{"formula": "C8H22I6N2", "sg": "P-1, No. 2", "xc": "r²SCAN+rVV10", "shear modulus [GPa]": 4.7, "Young's modulus [GPa]": 12.5, "Poisson ratio": 0.33, "density [g/cm³]": 2.96, "hydrostatic bulk modulus [GPa]": 10.0, "universal anisotropy index": 5.7}
{"formula": "Y6IrAg5", "sg": "Cmmm, No. 65", "xc": "r2SCAN", "shear modulus [GPa]": 29.5, "Young's modulus [GPa]": 78.7, "Poisson ratio": 0.33, "density [g/cm³]": 7.58, "hydrostatic bulk modulus [GPa]": 79.1, "universal anisotropy index": 0.11}
{"formula": "LaScCu2", "sg": "P4/mmm, No. 123", "xc": "r2SCAN", "shear modulus [GPa]": 28.0, "Young's modulus [GPa]": 74.4, "Poisson ratio": 0.33, "density [g/cm³]": 6.41, "hydrostatic bulk modulus [GPa]": 70.9, "universal anisotropy index": 0.43}
{"formula": "Sc5Ag4Zn", "sg": "P4/mmm, No. 123", "xc": "r2SCAN", "shear modulus [GPa]": 37.3, "Young's modulus [GPa]": 98.1, "Poisson ratio": 0.31, "density [g/cm³]": 6.11, "hydrostatic bulk modulus [GPa]": 87.7, "universal anisotropy index": 0.94}
{"formula": "D019 Mn3Ge", "xc": "r2SCAN", "shear modulus [GPa]": 61}
{"formula": "TiNi", "sg": "P31m, No. 157", "xc": "r2SCAN", "shear modulus [GPa]": 40.4, "Young's modulus [GPa]": 112, "Poisson ratio": 0.39, "density [g/cm³]": 6.64, "hydrostatic bulk modulus [GPa]": 162, "universal anisotropy index": 0.38, "expt.": "TiNi (austenite, Pm-3m): Young's modulus 83 GPa (approximate value); TiNi (phase not stated): shear modulus 27 GPa (parent (austenite) phase), Poisson's ratio 0.33, density 6.45 g/cm³ (55-Nitinol, near-equiatomic), bulk modulus 140 GPa"}
{"formula": "Re2MnB", "sg": "Cmcm", "xc": "PBEsol", "shear modulus [GPa]": 158, "Young's modulus [GPa]": 406}
{"formula": "Hf2ZnN", "sg": "P63/mmc, No. 194", "xc": "r2SCAN", "shear modulus [GPa]": 94.7, "Young's modulus [GPa]": 236, "Poisson ratio": 0.24, "density [g/cm³]": 11.7, "hydrostatic bulk modulus [GPa]": 154, "universal anisotropy index": 0.10}